r2SCAN run on tetragonal Au5Ca2Si2 (No. 123) finished: energy above the convex hull = 55 meV/atom, cohesive energy = 3.94 eV atom⁻¹, D(EF) = 0.29 per eV per atom, bare Sommerfeld coefficient = 6.30 mJ/(mol K²), density ρ = 10.69 g/cm³, formation energy E_f calculated with spin–orbit coupling (SOC) = -0.548 eV atom⁻¹
r2SCAN run on monoclinic Ag3La6N (No. 14) finished: energy above the convex hull = 76 meV/atom, cohesive energy = 4.11 eV atom⁻¹, D(EF) = 0.86 per eV per atom, bare Sommerfeld coefficient = 20.2 mJ/(mol K²), density ρ = 6.61 g/cm³
r²SCAN+U+rVV10 run on C2H14CuF8N2O4V2 (P-1) finished: vibrational entropy at 50 K = 36 J/(mol K), vibrational entropy at 100 K = 125 J/(mol K), vibrational entropy at 200 K = 304 J/(mol K), vibrational entropy at 298 K = 455 J/(mol K), vibrational entropy at 600 K = 802 J/(mol K), vibrational entropy at 1000 K = 1115 J/(mol K)
PBEsol+DMFT at 600 K with a fixed double counting run on L10 PtNi, double counting: fixed, bands: pbesol, kelvin: 600 finished: spectral weight on magnetic ions normalised to the total at the poorer edge of the DMFT energy gap, assigned 0 if there is no gap or a broad band sets it = 0.00 %, electronic heat capacity coefficient by DMFT = 13.6 mJ/(mol K²) [expt.: Pt0.5Ni0.5 (alloy, disordered fcc, Fm-3m): Sommerfeld coefficient 12.81 mJ/(mol K²) (polycrystal, disordered, low-temperature specific heat)]